First-principles data

Compound	Symmetry	Functional	Result
As2MgO6	P-31m, No. 162	SevenNet-l3i5 (machine-learned potential)	conventional cell volume (Z = 1) 94.23 Å³; volume per atom 10.47 Å³
Cu4Ho3Si4	Immm, No. 71	r2SCAN	conventional cell volume (22 atoms) 361.2 Å³; volume per atom 16.42 Å³
CGe6Si6Ta	Cm, No. 8	PET-OMAD-S (machine-learned potential)	conventional cell volume (28 atoms) 549.1 Å³; volume per atom 19.61 Å³
I15La5S8	Cm, No. 8	r2SCAN	conventional cell volume (56 atoms) 2526 Å³
GaHgS2	P-6m2, No. 187	LDA	conventional cell volume 190.1 Å³; number of formula units Z 2
CdSnGe2O7	C2	PBEsol	conventional cell volume (Z = 2) 285.5 Å³; volume per atom 12.98 Å³
CN4Ti5	I4/mmm, No. 139	r²SCAN+rVV10	conventional cell volume (20 atoms) 190.9 Å³; volume per atom 9.546 Å³
Cu2GeSb2Sc2Si	P-4m2, No. 115	HSE06	conventional cell volume 147.1 Å³; number of atoms in the cell 8; volume per atom 18.38 Å³
AsBeRb	P-6m2, No. 187	PET-OMAD-S (machine-learned potential)	conventional cell volume (3 atoms) 71.13 Å³
CdPt2	P-3m1, No. 164	r2SCAN	conventional cell volume 48.95 Å³; number of formula units Z 1; volume per atom 16.32 Å³
Ga4Pt4Y3	Immm, No. 71	r2SCAN	conventional cell volume (Z = 2) 415.8 Å³; volume per atom 18.90 Å³
Ac5Te7	C2/m, No. 12	r²SCAN+rVV10	conventional cell volume (24 atoms) 961.9 Å³
α-Ti	P6_3/mmc, No. 194	PBE	conventional cell volume 34.86 Å³; number of atoms in the cell 2
Ga3LiNi8O16	C2, No. 5	r²SCAN+U	conventional cell volume 548.2 Å³; number of formula units Z 2
ZrSi3O8	Fmm2	rigid-ion Morse (force field)	conventional cell volume 1017 Å³; number of formula units Z 4
AuY3Zn2	P-3m1, No. 164	MACE-MPA-0 (machine-learned potential)	conventional cell volume (Z = 1) 139.1 Å³